First-principles data

Q: What does strained cells' levels (r2SCAN, without spin-orbit coupling) give for LaNb3S6 in P6322 (temperature: 900, bands: hse06, carriers: holes, doping: 19)?
A: The holes' deformation potential is 2.1 eV.

Q: What does strained cells' levels (r2SCAN, without spin-orbit coupling) give for Ba3CaCe3ThAs8 in R-3m (temperature: 600, bands: hse06, carriers: holes, doping: 19)?
A: The holes' deformation potential is 1.7 eV.